Calculations on orthorhombic LiNOZr [Pmmn, orthorhombic] (fixed LiTiNO cell) with DD-PBE0 (remark: doubtful: a control may not isolate what it is meant to, or may not be quite as described) yield a calculated minimum vertical band gap of 1.777 eV.

Calculations on monoclinic AlGa2O6Sc [C2/m, monoclinic] with HSE06 yield a calculated minimum vertical band gap of 3.591 eV.

With HISS, we obtain for Hf3ZrO8 [Amm2] (+3% biaxial strain in the (001) plane) a calculated minimum vertical band gap of 6.489 eV.

With HSE06, we obtain for Cd5SSeTe3 [R3m] (+1.6% uniaxial strain along [0001], other dimensions held) a calculated minimum vertical band gap of 0.910 eV, a total energy per atom referenced to zero strain of 1.901 meV atom⁻¹ and a uniaxial stress σ (positive in tension) of 1.183 GPa.